With HSE06 hybrid DFT, we obtain for a substitutional Pt impurity at the Al site (Pt_{Al}) in Zr18.18Al18.18O63.64 glass (remark: this method failed its lab check; a learned potential made the glass) a standard deviation over sites of the transition level above valence band (+1/0) of 0.81 eV, a standard deviation over sites of the transition level above valence band (0/-1) of 0.47 eV, a standard deviation over sites of the transition level above valence band (-1/-2) of 0.62 eV, a standard deviation over sites of the transition level above valence band (-2/-3) of 0.75 eV, a standard deviation over sites of the transition level above valence band (+1/-1) of 0.56 eV and a standard deviation over sites of the transition level above valence band (-1/-3) of 0.65 eV.

With HSE06 hybrid DFT, we obtain for a substitutional Ga impurity at the Si site (Ga_{Si}) in Si33.33O66.67 glass (remark: this method failed its lab check; a learned potential made the glass; HSE06 spreads holes too much in silica) a standard deviation over sites of the transition level above valence band (0/-1) of 0.19 eV.

Calculations on Ti on Al's site in amorphous AlN with HSE06 hybrid DFT (remark: this method failed its lab check in oxides; a learned potential made the glass) yield a standard deviation over sites of the transition level above valence band (+1/0) of 0.34 eV.

Calculations on an O-site vacancy (V_{O}) in Sn33.33O66.67 glass with HSE06 hybrid DFT (remark: this method failed its lab check; a learned potential made the glass; often metastable) yield a standard deviation over sites of the transition level above valence band (+2/0) of 0.23 eV.

Calculations on Si on Al's site in amorphous LaAlO3 with HSE06 hybrid DFT (remark: this method failed its lab check; a learned potential made the glass) yield a standard deviation over sites of the transition level above valence band (+1/-1) of 0.27 eV.

With HSE06 hybrid DFT, we obtain for Gd on La's site in amorphous La2O3 (remark: this method failed its lab check; a learned potential made the glass) a standard deviation over sites of the transition level above valence band (+1/0) of 0.27 eV.

With HSE06 hybrid DFT, we obtain for interstitial H in amorphous Si4O5N2 (remark: this method failed its lab check in oxides; a learned potential made the glass; HSE06 spreads holes too much in silica; the carrier often lies away from the defect) a standard deviation over sites of the transition level above valence band (+1/0) of 0.59 eV and a standard deviation over sites of the transition level above valence band (0/-1) of 1.15 eV.

With HSE06 hybrid DFT, we obtain for Cu on Si's site in amorphous Si3N4 (remark: this method failed its lab check in oxides; a learned potential made the glass) a standard deviation over sites of the transition level above valence band (0/-1) of 0.68 eV, a standard deviation over sites of the transition level above valence band (-1/-2) of 0.28 eV, a standard deviation over sites of the transition level above valence band (-2/-3) of 0.48 eV and a standard deviation over sites of the transition level above valence band (0/-2) of 0.43 eV.